SrNi2Si in Pmmn; r2SCAN meta-GGA (remark: metallic, and in good metals electrons carry most of the heat); electron thermal conductivity k<sub>e</sub> at 300 K (WF law) 70 W/mK; bulk/shear modulus ratio 2.43; longitudinal elastic wave velocity (v<sub>l</sub>) 4.79 km s⁻¹; transverse elastic wave velocity v<sub>t</sub> 2.47 km s⁻¹; Debye-averaged speed of sound 2.76 km s⁻¹; Θ<sub>D</sub> 312 K; minimum lattice thermal conductivity 0.78 W/mK
Mg2CuAu4 in I4/mmm; r2SCAN meta-GGA (remark: metallic, and in good metals electrons carry most of the heat); Wiedemann–Franz estimate of the electron thermal conductivity in PBEsol at 300 K 110 W/mK; bulk/shear modulus ratio 3.76; longitudinal elastic wave velocity (v<sub>l</sub>) 3.44 km s⁻¹; transverse elastic wave velocity v<sub>t</sub> 1.52 km s⁻¹; Debye-averaged speed of sound 1.72 km s⁻¹; Θ<sub>D</sub> 197 K; minimum lattice thermal conductivity 0.53 W/mK
Y2InSe in Cmcm; r2SCAN+rVV10 (remark: metallic, and in good metals electrons carry most of the heat); Wiedemann–Franz estimate of the electron thermal conductivity in PBEsol at 300 K 16 W/mK; bulk/shear modulus ratio 1.86; longitudinal elastic wave velocity (v<sub>l</sub>) 4.58 km s⁻¹; transverse elastic wave velocity v<sub>t</sub> 2.56 km s⁻¹; Debye-averaged speed of sound 2.85 km s⁻¹; Θ<sub>D</sub> 288 K; minimum lattice thermal conductivity 0.62 W/mK
IrO<sub>2</sub> in P4<sub>2</sub>/mnm, #136, temp. 300 K; r2SCAN meta-GGA (remark: metallic, and in good metals electrons carry most of the heat; the lattice part leaves out scattering by electrons, so may be too high); electron thermal conductivity k<sub>e</sub> at 300 K (WF law) 85 W/mK; κ<sub>ph</sub> ∥ a 120 W/mK; κ<sub>L</sub> along b 120 W/mK; κ<sub>L</sub> along c 280 W/mK
AgCu<sub>7</sub> in Fm-3m, #225; r2SCAN meta-GGA (remark: metallic, and in good metals electrons carry most of the heat); electron thermal conductivity k<sub>e</sub> at 300 K (WF law) 340 W/mK; bulk/shear modulus ratio 3.39; longitudinal elastic wave velocity (v<sub>l</sub>) 4.75 km s⁻¹; transverse elastic wave velocity v<sub>t</sub> 2.19 km s⁻¹; Debye-averaged speed of sound 2.46 km s⁻¹; Θ<sub>D</sub> 318 K; minimum lattice thermal conductivity 0.96 W/mK
GaHf<sub>4</sub>P in I422, #97; r2SCAN meta-GGA (remark: metallic, and in good metals electrons carry most of the heat); electron thermal conductivity k<sub>e</sub> at 300 K (WF law) 24 W/mK; bulk/shear modulus ratio 1.40; longitudinal elastic wave velocity (v<sub>l</sub>) 4.79 km s⁻¹; transverse elastic wave velocity v<sub>t</sub> 2.90 km s⁻¹; Debye-averaged speed of sound 3.20 km s⁻¹; Θ<sub>D</sub> 360 K; minimum lattice thermal conductivity 0.84 W/mK
L12 SnNi<sub>3</sub> in Pm-3m, #221; r2SCAN meta-GGA (remark: metallic, and in good metals electrons carry most of the heat); electron thermal conductivity k<sub>e</sub> at 300 K (WF law) 20 W/mK; bulk/shear modulus ratio 2.17; longitudinal elastic wave velocity (v<sub>l</sub>) 5.56 km s⁻¹; transverse elastic wave velocity v<sub>t</sub> 2.97 km s⁻¹; Debye-averaged speed of sound 3.32 km s⁻¹; Θ<sub>D</sub> 426 K; minimum lattice thermal conductivity 1.2 W/mK
PdIrZr<sub>6</sub> in I4/mmm, #139; r2SCAN meta-GGA (remark: metallic, and in good metals electrons carry most of the heat); electron thermal conductivity k<sub>e</sub> at 300 K (WF law) 13 W/mK; bulk/shear modulus ratio 2.42; longitudinal elastic wave velocity (v<sub>l</sub>) 4.70 km s⁻¹; transverse elastic wave velocity v<sub>t</sub> 2.42 km s⁻¹; Debye-averaged speed of sound 2.71 km s⁻¹; Θ<sub>D</sub> 295 K; minimum lattice thermal conductivity 0.71 W/mK
Ru<sub>3</sub>Ti<sub>5</sub> in P4/mmm, #123; r2SCAN meta-GGA (remark: metallic, and in good metals electrons carry most of the heat); electron thermal conductivity k<sub>e</sub> at 300 K (WF law) 37 W/mK; bulk/shear modulus ratio 1.94; longitudinal elastic wave velocity (v<sub>l</sub>) 6.49 km s⁻¹; transverse elastic wave velocity v<sub>t</sub> 3.58 km s⁻¹; Debye-averaged speed of sound 3.99 km s⁻¹; Θ<sub>D</sub> 483 K; minimum lattice thermal conductivity 1.3 W/mK
Bi<sub>2</sub>SbTe in R-3m, #166; r2SCAN+rVV10 (remark: metallic, and in good metals electrons carry most of the heat); Wiedemann-Franz electronic thermal conductivity κ<sub>el</sub> at 300 K in PBEsol with spin-orbit coupling 34 W/mK; bulk/shear modulus ratio 5.03; longitudinal elastic wave velocity (v<sub>l</sub>) 2.89 km s⁻¹; transverse elastic wave velocity v<sub>t</sub> 1.15 km s⁻¹; Debye-averaged speed of sound 1.30 km s⁻¹; Θ<sub>D</sub> 121 K; minimum lattice thermal conductivity 0.28 W/mK
gamma-BeCu; r2SCAN meta-GGA (remark: metallic, and in good metals electrons carry most of the heat); electron thermal conductivity k<sub>e</sub> at 300 K (WF law) 190 W/mK; bulk/shear modulus ratio 1.93; longitudinal elastic wave velocity (v<sub>l</sub>) 6.46 km s⁻¹; transverse elastic wave velocity v<sub>t</sub> 3.57 km s⁻¹; Debye-averaged speed of sound 3.98 km s⁻¹; Θ<sub>D</sub> 559 K; minimum lattice thermal conductivity 1.7 W/mK
L21 AlFeCo<sub>2</sub>, temp. 300 K; r2SCAN meta-GGA (remark: metallic, and in good metals electrons carry most of the heat; the lattice part leaves out scattering by electrons, so may be too high); Wiedemann–Franz estimate of the electron thermal conductivity in PBEsol at 300 K 140 W/mK; lattice thermal conductivity 52 W/mK; monoisotopic lattice thermal conductivity 53 W/mK; lattice thermal conductivity including grain-boundary scattering (100 nm grains) 32 W/mK; lattice contribution to the thermal diffusivity 16 mm²/s; volumetric heat capacity at constant volume 3.21 MJ/(m³ K); heat-capacity-weighted anharmonic phonon linewidth as a percentage of frequency 0.31
CdCu<sub>2</sub> Laves phase in P6<sub>3</sub>/mmc, #194; r2SCAN meta-GGA (remark: metallic, and in good metals electrons carry most of the heat); electron thermal conductivity k<sub>e</sub> at 300 K (WF law) 110 W/mK; bulk/shear modulus ratio 3.50; longitudinal elastic wave velocity (v<sub>l</sub>) 4.18 km s⁻¹; transverse elastic wave velocity v<sub>t</sub> 1.90 km s⁻¹; Debye-averaged speed of sound 2.14 km s⁻¹; Θ<sub>D</sub> 263 K; minimum lattice thermal conductivity 0.75 W/mK
InPt<sub>2</sub>Ca<sub>2</sub> in C2/c, #15; r2SCAN meta-GGA (remark: metallic, and in good metals electrons carry most of the heat); electron thermal conductivity k<sub>e</sub> at 300 K (WF law) 24 W/mK; bulk/shear modulus ratio 2.43; longitudinal elastic wave velocity (v<sub>l</sub>) 3.73 km s⁻¹; transverse elastic wave velocity v<sub>t</sub> 1.92 km s⁻¹; Debye-averaged speed of sound 2.15 km s⁻¹; Θ<sub>D</sub> 226 K; minimum lattice thermal conductivity 0.53 W/mK
Ga<sub>2</sub>RhNiCa in I-4m2, #119; r2SCAN meta-GGA (remark: metallic, and in good metals electrons carry most of the heat); electron thermal conductivity k<sub>e</sub> at 300 K (WF law) 43 W/mK; bulk/shear modulus ratio 2.27; longitudinal elastic wave velocity (v<sub>l</sub>) 4.78 km s⁻¹; transverse elastic wave velocity v<sub>t</sub> 2.52 km s⁻¹; Debye-averaged speed of sound 2.81 km s⁻¹; Θ<sub>D</sub> 324 K; minimum lattice thermal conductivity 0.82 W/mK
A15 Nb3Pt in Pm-3n; r2SCAN meta-GGA (remark: metallic, and in good metals electrons carry most of the heat); Wiedemann-Franz electronic thermal conductivity κ<sub>el</sub> at 300 K in PBEsol with spin-orbit coupling 2.6 W/mK; bulk/shear modulus ratio 2.46; longitudinal elastic wave velocity (v<sub>l</sub>) 5.41 km s⁻¹; transverse elastic wave velocity v<sub>t</sub> 2.78 km s⁻¹; Debye-averaged speed of sound 3.11 km s⁻¹; Θ<sub>D</sub> 358 K; minimum lattice thermal conductivity 0.91 W/mK
orthorhombic Ni<sub>2</sub>Ge; r2SCAN meta-GGA (remark: metallic, and in good metals electrons carry most of the heat); electron thermal conductivity k<sub>e</sub> at 300 K (WF law) 33 W/mK; bulk/shear modulus ratio 3.84; longitudinal elastic wave velocity (v<sub>l</sub>) 5.23 km s⁻¹; transverse elastic wave velocity v<sub>t</sub> 2.30 km s⁻¹; Debye-averaged speed of sound 2.60 km s⁻¹; Θ<sub>D</sub> 342 K; minimum lattice thermal conductivity 1.1 W/mK
ordered ZrGe<sub>0.5</sub>Si<sub>0.5</sub>Te in P-4m2, #115; r2SCAN+rVV10 (remark: metallic, and in good metals electrons carry most of the heat); electronic part of the thermal conductivity (WF law, r2SCAN, 300 K) 38 W/mK; bulk/shear modulus ratio 1.20; longitudinal elastic wave velocity (v<sub>l</sub>) 4.08 km s⁻¹; transverse elastic wave velocity v<sub>t</sub> 2.57 km s⁻¹; Debye-averaged speed of sound 2.82 km s⁻¹; Θ<sub>D</sub> 297 K; minimum lattice thermal conductivity 0.64 W/mK
ZnSrSi in P6<sub>3</sub>/mmc, #194; r2SCAN meta-GGA (remark: metallic, and in good metals electrons carry most of the heat); electron thermal conductivity k<sub>e</sub> at 300 K (WF law) 9.9 W/mK; bulk/shear modulus ratio 1.25; longitudinal elastic wave velocity (v<sub>l</sub>) 5.19 km s⁻¹; transverse elastic wave velocity v<sub>t</sub> 3.23 km s⁻¹; Debye-averaged speed of sound 3.56 km s⁻¹; Θ<sub>D</sub> 368 K; minimum lattice thermal conductivity 0.78 W/mK
Ni<sub>3</sub>C in R-3c, #167, temp. 300 K; r2SCAN meta-GGA (remark: metallic, and in good metals electrons carry most of the heat; the lattice part leaves out scattering by electrons, so may be too high); electron thermal conductivity k<sub>e</sub> at 300 K (WF law) 26 W/mK; κ<sub>ph</sub> ∥ a 6.1 W/mK; κ<sub>L</sub> along b 6.1 W/mK; κ<sub>L</sub> along c 7.5 W/mK
CuTiZr<sub>2</sub> in P4/mmm, #123; r2SCAN meta-GGA (remark: metallic, and in good metals electrons carry most of the heat); electron thermal conductivity k<sub>e</sub> at 300 K (WF law) 17 W/mK; bulk/shear modulus ratio 2.34; longitudinal elastic wave velocity (v<sub>l</sub>) 5.20 km s⁻¹; transverse elastic wave velocity v<sub>t</sub> 2.71 km s⁻¹; Debye-averaged speed of sound 3.03 km s⁻¹; Θ<sub>D</sub> 340 K; minimum lattice thermal conductivity 0.84 W/mK
TiZr<sub>4</sub>ScSi<sub>4</sub> in P4/m, #83; r2SCAN meta-GGA (remark: metallic, and in good metals electrons carry most of the heat); electron thermal conductivity k<sub>e</sub> at 300 K (WF law) 8.7 W/mK; bulk/shear modulus ratio 1.40; longitudinal elastic wave velocity (v<sub>l</sub>) 7.05 km s⁻¹; transverse elastic wave velocity v<sub>t</sub> 4.26 km s⁻¹; Debye-averaged speed of sound 4.71 km s⁻¹; Θ<sub>D</sub> 533 K; minimum lattice thermal conductivity 1.2 W/mK
Y<sub>2</sub>La<sub>2</sub>Ge<sub>2</sub>O in I4/mmm, #139; r2SCAN meta-GGA (remark: metallic, and in good metals electrons carry most of the heat); Wiedemann–Franz estimate of the electron thermal conductivity in PBEsol at 300 K 4.6 W/mK; bulk/shear modulus ratio 1.69; longitudinal elastic wave velocity (v<sub>l</sub>) 4.80 km s⁻¹; transverse elastic wave velocity v<sub>t</sub> 2.76 km s⁻¹; Debye-averaged speed of sound 3.07 km s⁻¹; Θ<sub>D</sub> 314 K; minimum lattice thermal conductivity 0.68 W/mK
PtTiSr in P4/nmm, #129; r2SCAN meta-GGA (remark: metallic, and in good metals electrons carry most of the heat); electron thermal conductivity k<sub>e</sub> at 300 K (WF law) 22 W/mK; bulk/shear modulus ratio 2.11; longitudinal elastic wave velocity (v<sub>l</sub>) 3.43 km s⁻¹; transverse elastic wave velocity v<sub>t</sub> 1.85 km s⁻¹; Debye-averaged speed of sound 2.06 km s⁻¹; Θ<sub>D</sub> 210 K; minimum lattice thermal conductivity 0.46 W/mK